orthorhombic Sc4PS3 (Cmmm, #65) was studied in r2SCAN meta-GGA, where its wavelength of the reflectance dip equals 520 nm and its reflectivity at the bottom of the spectral dip equals 11 %.